DFT results

## monoclinic In3AlGa2Se6 (Cm, no. 8)
MACE-MPA-0+D3(BJ) (machine-learned potential) results
remark: doubtful: it relaxed to a cell whose proportions differ from the given one's by over 8%
volume of the conventional unit cell (24 atoms): 612.8 Å³